First-principles data

TiMn2In in P4/mmm by TM (remark: doubtful; another spin order may be lower) -> total magnetic moment 3.14 μB per formula unit
orthorhombic W2ScN4 in Pnnm by r²SCAN -> total magnetic moment 0.00 μB per formula unit